Computed values

At the rVV10 level, germanium(IV) oxide (GeO2) (#36) shows a cell volume V (12 atoms) of 134.8 Å³. According to PET-MAD-S 1.6 (machine-learned potential), AsPTa2 (#8) has a conventional cell volume of 264.3 Å³ and a number of formula units Z of 4. At the DFT (r2SCAN) level, C5Ti6 (#151) shows a cell volume (33 atoms) of 366.6 Å³. At the PET-MAD-S 1.6 (machine-learned potential) level, HfN2Zr (#187) shows a unit cell volume of 47.08 Å³, a number of formula units Z of 1 and a volume per atom of 11.77 Å³. According to PET-OMAD-S (machine-learned potential), Cl6CsMgRh (#149) has a volume of the conventional unit cell (Z = 1) of 261.2 Å³. According to DFT (PBEsol), CuF4Sr (#140) has a unit cell volume (24 atoms) of 336.8 Å³. According to MACE-MPA-0 (machine-learned potential), Ga2PSb (#156) has a unit cell volume of 102.0 Å³ and a number of formula units Z of 1. According to DFT (PBEsol), La2O9Sn3Sr (#164) has a unit-cell volume (Z = 1) of 216.7 Å³. According to PET-MAD-S 1.6 (machine-learned potential), CaMg4O6Sr (#12) has a cell volume of 283.1 Å³ and a number of formula units Z of 2. According to DFT (PBEsol), titanium(II) selenide (TiSe) (#62) has a cell volume of 134.8 Å³ and a number of atoms in the cell of 8. According to DFT (PBEsol), Mg3Pb5S8 (#160) has a cell volume (hexagonal axes) of 1388 Å³ and a number of formula units Z of 3. At the DFT (LDA) level, AgAu2Cu (#123) shows a volume of the conventional unit cell of 60.04 Å³ and a number of atoms in the cell of 4. According to DFT (PBEsol), AgCu2GaTe4 (#38) has a cell volume V (Z = 2) of 429.3 Å³ and a volume per atom of 26.83 Å³. According to r²SCAN+rVV10, Fe2O3SeSi (#63) has a unit cell volume of 869.1 Å³, a number of formula units Z of 8 and a volume per atom of 15.52 Å³. According to DFT (r2SCAN), NiPtTi2 (#59) has a volume of the conventional unit cell of 115.4 Å³ and a number of formula units Z of 2. According to B3LYP, body-centered cubic elemental sodium has a unit cell volume (2 atoms) of 74.04 Å³.